ScAsO4 in I4_1/a by optB88-vdW → formation energy -2.48 eV/atom
BaAu2Al2 in P4/nmm, under 2 GPa pressure by PET-MAD-S 1.6 (machine-learned potential) → volume 22.1 Å³/atom
wolframite-type ScTaO4 in P2/c by HSE06+BSE → binding energy of the lowest direct exciton 0.633 eV, energy of the lowest bright exciton 5.279 eV, refractive index at 589 nm with excitons 2.240
Rb2MnI4 in I4/mmm, -1.5% (001) biaxial strain by r²SCAN+rVV10 → largest spin moment on one atom 4.570 μB
NaCl-type YbS (1 1 0) surface, terminated by YbS over YbS by DFT (r2SCAN) → tensile surface stress averaged over directions 0.5 N/m
Sm2AlCrO6 in P2_1/c by r²SCAN+U (remark: 4f moments left out) → largest atomic moment 2.40 μB, magnetisation 0.00 T, lead of parallel spins over the best other order -1 meV per magnetic atom
KCr5Se8 in C2/m by hybrid DFT (HSE06) → computed least direct gap 1.23 eV
BaCaSi in Pnma, electron transport by r²SCAN + SOC (remark: The undoped crystal's own electrons and holes change the coefficient by 10 μV/K or more up to 10¹⁸ per cm³ at 600 K and up to 10¹⁹ at 900 K, and the second set's often at heavier doping and lower temperature too. Those values hang on the gap, and on giving electrons and holes the same relaxation time. r2SCAN usually makes a gap too narrow. HSE06 gives these bands a gap of 0.68 eV) → Seebeck coefficient at 900 K (doping 1e+18 per cm³) -189 μV/K, Seebeck coefficient at 900 K (doping 1e+19 per cm³) -253 μV/K, Seebeck coefficient at 900 K (doping 1e+20 per cm³) -182 μV/K, Seebeck coefficient at 900 K (doping 1e+21 per cm³) -87 μV/K
AuGeAs in C2, electron transport by HSE06 + SOC → Seebeck coefficient at 600 K (doping 1e+18 per cm³) -423 μV/K, Seebeck coefficient at 600 K (doping 1e+19 per cm³) -341 μV/K, Seebeck coefficient at 600 K (doping 1e+20 per cm³) -192 μV/K, Seebeck coefficient at 600 K (doping 1e+21 per cm³) -84 μV/K
CaLu2O4 in Pnma by DFT (r2SCAN) → bulk over shear modulus 1.70, longitudinal sound speed 5.26 km/s, transverse sound speed 3.02 km/s, mean sound speed 3.35 km/s, Debye temperature 423 K, minimum lattice thermal conductivity 1.1 W/(m K)
orthorhombic BaZnOS(110) with a rhombohedral NiCl2(0001) overlayer by r²SCAN+rVV10 with HSE06 band edges → valence offset (film less substrate) -2.72 eV, conduction offset (film less substrate) -1.87 eV
Au2ZnSnTe4 in I-4 by DFT (r2SCAN) → lowest optical phonon at the zone centre (negative if imaginary) 19.11 cm⁻¹
RhIr in R-3m by DFT (r2SCAN) → states at the Fermi level per eV per atom of its element (Rh 4d) 1.09, states at the Fermi level per eV per atom of its element (Ir 5d) 0.95
NpSe4Br6 in P-1 by r²SCAN+rVV10 → volume 32.1 Å³/atom
CeZn2GaAl in Imm2 by DFT-PBEsol → lowest optical phonon at the zone centre (negative if imaginary) 78.91 cm⁻¹
VSb3(PO4)6 in R3 by r²SCAN+U → nearest neighbours (P–O) 1.49 Å, nearest neighbours (Sb–O) 1.95 Å, nearest neighbours (V–O) 1.99 Å
K2NpCl7 in C2/c by r²SCAN+U → other spins edge below the valence band top 0.05 eV, other spins edge above the conduction band bottom 1.34 eV
wurtzite GaN in P6_3mc, As_N-Mg_Ga complex by hybrid DFT (HSE06) (remark: As_N–Mg_Ga(+3) has rearranged away from the named sites; As_N–Mg_Ga can rearrange into a lower defect) → metastable transition level above valence band (+3/+2) 0.58 eV, metastable transition level below conduction band (+3/+2) 2.62 eV
In2TeSe in I41/amd by r²SCAN+rVV10 → unscreened plasma energy of free electrons 5.76 eV, least unscreened plasma energy over polarisations 5.52 eV, lowest plasmon 1.87 eV, width of clear window above plasmon 0.06 eV, sunlight absorbed by an opaque piece 40 %, daylight through a 10 nm film 51 %
Cu2HgSiS4 in Pc, shear strain of +3% between the [001] and [010] directions by hybrid DFT (HSE06) → mean distance to the nearest neighbour 2.235 Å, shortest distance from Hg to its first shell of neighbours 2.529 Å, longest distance from Hg to its first shell of neighbours 2.563 Å
Sr2YGaTe5 in Cmc2_1, neutral V_Y, Y-rich by r²SCAN+rVV10 → unrelaxed formation energy 7.00 eV, change of net moment 1 μB
In3AlAs2Sb2 in P-4m2 by DFT (r2SCAN) (remark: doubtful: the gap is so narrow that the bands may be inverted) → electron effective mass 0.03 m_e
SrZn5 (10-11) surface in P6/mmm, terminated by a half-occupied layer of Zn over Zn and SrZn2 by DFT (r2SCAN) → surface energy 1.03 J/m2
Ag2MnHCl6 in Pnnm by r²SCAN+U → field gradient Vzz (H) 0.55 ×10²¹ V/m², field gradient's asymmetry (H) 0.03, quadrupole coupling size (H) 0.038 MHz, highest NQR line (H) 0.029 MHz